{"compound": "Ba5SnTe6", "space_group": "C2/m", "system": "interstitial Te", "method": "HSE06", "remark": "further charges may be stable", "transition level (4+/2+) above E_v [eV]": 0.29, "transition level (4+/2+) below E_c [eV]": 2.01, "transition level (2+/0) above E_v [eV]": 0.61, "transition level (2+/0) below E_c [eV]": 1.68, "transition level (0/2-) above E_v [eV]": 1.92, "transition level (0/2-) below E_c [eV]": 0.38}
{"compound": "β-SrCN2", "space_group": "R-3m", "system": "native Sr interstitial", "method": "HSE06", "remark": "further charges may be stable", "double donor level (2+/+) above E_v [eV]": 2.32, "double donor level (2+/+) below E_c [eV]": 2.07, "donor level (+/0) above E_v [eV]": 3.64, "donor level (+/0) below E_c [eV]": 0.74}